Simulation summary

Cu2RhTiO6 (No. 2); r2SCAN; volume of the conventional unit cell (Z = 8): 835.2 Å³; volume per atom: 10.44 Å³
La3YO6 (No. 6); SevenNet-l3i5 (machine-learned potential); volume of the conventional unit cell (10 atoms): 159.8 Å³
BaLa4Y5 (No. 187); PBE; cell volume: 362.0 Å³; number of formula units Z: 1; volume per atom: 36.20 Å³
Cr3Pt7 (No. 12); SevenNet-0 (machine-learned potential); volume of the unit cell: 293.4 Å³; number of atoms in the cell: 20; volume per atom: 14.67 Å³
Sc2RuIr (No. 225); MACE-MPA-0 (machine-learned potential); unit cell volume (16 atoms): 265.6 Å³; volume per atom: 16.60 Å³
MgCdSe2 (No. 160); SOGGA; volume of the conventional unit cell (hexagonal axes, 12 atoms): 323.4 Å³
sodium orthophosphate (No. 62); r2SCAN; unit-cell volume: 388.8 Å³; number of formula units Z: 4
Fe2Cu4PtNi (No. 38); PET-OMat-S (machine-learned potential); unit cell volume (Z = 2): 198.4 Å³
CoPd3Si4 (No. 99); PBE; cell volume: 109.3 Å³; number of formula units Z: 1
KLi3AgNBr2 (No. 160); r2SCAN; cell volume (hexagonal axes): 481.9 Å³; number of formula units Z: 3; volume per atom: 20.08 Å³
Cd3Pt4Zn (No. 139); r2SCAN+D3(BJ)-ATM; conventional cell volume: 259.1 Å³; number of formula units Z: 2; volume per atom: 16.19 Å³
Pb2SeTe (Pmn21); r2SCAN+rVV10; unit-cell volume (8 atoms): 255.7 Å³
calcium selenogallate (No. 97); optB88-vdW; unit cell volume (14 atoms): 357.2 Å³; volume per atom: 25.52 Å³
Sr2Pd9Sb3 (No. 15); r2SCAN; volume of the unit cell (56 atoms): 1077 Å³
Sr2ZrTiO6 (No. 38); PBEsol; cell volume: 262.9 Å³; number of formula units Z: 2
RbLuSe2 (No. 166); r2SCAN+rVV10; unit cell volume (hexagonal axes, Z = 3): 346.4 Å³
hexagonal lanthanum(III) oxide (No. 164); PBEsol; unit cell volume: 79.95 Å³; number of formula units Z: 1
Cu2GeO3 (No. 9); HSE06; unit-cell volume: 309.4 Å³; number of atoms in the cell: 24
RbKLiP (No. 186); r2SCAN (remark: doubtful: it relaxed to a cell whose proportions differ from the given one's by over 8%); volume of the conventional unit cell: 239.1 Å³; number of formula units Z: 2; volume per atom: 29.89 Å³
MgGaSbS (R3m); HSE06; unit-cell volume (hexagonal axes, 12 atoms): 314.8 Å³
PbSnSSe (No. 10); r2SCAN-L; unit-cell volume: 217.8 Å³; number of formula units Z: 2
dolomite-type barium titanium borate; HSE06; cell volume V (hexagonal axes, Z = 3): 362.7 Å³
NaDyTi2O6 (No. 31); r2SCAN; unit cell volume: 219.0 Å³; number of atoms in the cell: 20; volume per atom: 10.95 Å³
monoclinic barium iridium trioxide (No. 12); r2SCAN; unit cell volume (Z = 12): 841.8 Å³
Ga4SbN3 (No. 215); SCAN; conventional cell volume (Z = 1): 120.8 Å³
RhPd3ZnIn3 (No. 129); r2SCAN; conventional cell volume: 261.4 Å³; number of atoms in the cell: 16
Zr3AlO (No. 63); PBEsol; unit cell volume (20 atoms): 336.9 Å³; volume per atom: 16.85 Å³
Mg2Pd3Sn2 (No. 160); PBEsol; unit cell volume (hexagonal axes, Z = 3): 380.9 Å³; volume per atom: 18.14 Å³
Ti2TcBe (No. 123); r2SCAN; unit cell volume: 55.68 Å³; number of atoms in the cell: 4
KUO3 (Pm-3m); r2SCAN; conventional cell volume (Z = 1): 79.54 Å³
Ge2Sn5Si (Cmm2); SevenNet-0 (machine-learned potential); cell volume V: 521.4 Å³; number of atoms in the cell: 16
MoRu2Al (No. 123); PBE; unit-cell volume: 57.12 Å³; number of formula units Z: 1; volume per atom: 14.28 Å³